{"formula": "O12Pt2Y5", "sg": "C2/m, No. 12", "case": "(001) surface plane", "xc": "r²SCAN", "surface energy [J/m2]": 1.30}
{"formula": "monoclinic Mo5O16U", "xc": "r2SCAN+U", "distance to the next valence band of its spin [eV]": 0.10}